monoclinic S3Ta in #11 was studied in rVV10, where its unit cell volume equals 150.6 Å³, its number of atoms in the cell equals 8 and its volume per atom equals 18.82 Å³.